DFT results

formula & symmetry & system & functional & result \\
\hline
Zr$_2$Se$_2$S & Immm, no. 71 & - & r²SCAN & closest Zr–S contact distance 2.55 Å; closest Zr–Se contact distance 2.69 Å \\
Mn$_5$CrO$_8$ (manganese chromium oxide) & C2/m, no. 12 & T = 600 K & r2SCAN+U & intragranular κ$_{lat}$ along the a axis (grain size 100 nm) 4.1 W/(m K); lattice thermal conductivity along the b axis within a single 100 nm grain 4.9 W/(m K); grain-interior phonon thermal conductivity parallel to c at 100 nm grain size 5.1 W/(m K) \\
Cs$_3$SrV$_2$F$_9$ (cesium strontium vanadium fluoride) & P-3m1, no. 164 & - & r2SCAN+U & mean Cs Bader volume 30.8 Å^3; mean Sr Bader volume 16.1 Å^3; mean V Bader volume 10.5 Å^3; mean F Bader volume 14.5 Å^3 \\
Pt$_2$LaGeSb & P2$_1$/m, no. 11 & - & r²SCAN & Sb 5p partial density of states at the Fermi level per eV per Sb atom 0.34 \\
PdNiRh$_4$La$_2$B$_2$ & I4/mmm, no. 139 & uniaxial [001] strain of +1.5% & GGA-PBEsol & cell volume per atom 15.0 Å^3/atom \\
BaAl2Te4 & P4/nbm & Ni on Al's site, site 2c at 0.75 0.25 0 & r2SCAN+rVV10 with HSE06 band edges & free-to-bound emission linewidth at 300 K (electron capture in charge state 0) 0.32 eV \\
Sc$_4$Ir$_7$Si$_6$ (scandium iridium silicide) & Im-3m, no. 229 & - & PBEsol+SOC & Drude plasma frequency 2.5 eV; rms Fermi velocity √⟨v_F²⟩ 0.28 ×10⁶ m/s; ω$_{log}$ 20 meV; Allen–Dynes root-mean-square phonon frequency ω$_2$ 25 meV; product λ⟨ω²⟩ of electron-phonon coupling strength and mean-square phonon energy 210 meV²; median phonon energy weighted by α²F(ω)/ω 18 meV \\
CsYTiSe$_4$ (cesium yttrium titanium selenide) & P2$_1$/m, no. 11 & - & r2SCAN+rVV10 & main component V$_{zz}$ of the EFG tensor at Ti -2.49 ×10²¹ V/m²; electric field gradient asymmetry η at the titanium nucleus 0.88; modulus of the titanium nuclear quadrupole coupling e²Qq/h 14.9 MHz; highest Ti NQR frequency 2.93 MHz \\
BaAg2Ga6 & Immm & - & r²SCAN & main component V$_{zz}$ of the EFG tensor at Ba -5.55 ×10²¹ V/m²; electric field gradient asymmetry η at the barium nucleus 0.46; modulus of the barium nuclear quadrupole coupling e²Qq/h 31.7 MHz; highest Ba NQR frequency 16.4 MHz; main component V$_{zz}$ of the EFG tensor at Ag -4.82 ×10²¹ V/m²; electric field gradient asymmetry η at the silver nucleus 0.55 \\
Mn-Rh-Ga compound MnRh$_3$Ga$_2$ & P-3m1, no. 164 & - & r²SCAN & total magnetic moment per atom 0.78 μB/atom \\
YBiO$_3$ (yttrium bismuth oxide) & R-3, no. 148 & - & r²SCAN & energy above the convex hull 79 meV/atom; cohesive energy per atom 5.50 eV per atom; ρ 7.43 g/cm³; DFT+SOC formation energy -2.427 eV per atom \\
RbScO$_2$ (rubidium scandium oxide) & P6$_3$/mmc, no. 194 & at p = 4.5 GPa & G0W0+BSE & E$_b$ (lowest direct exciton) 0.572 eV; n(589 nm) with excitonic effects 2.025 \\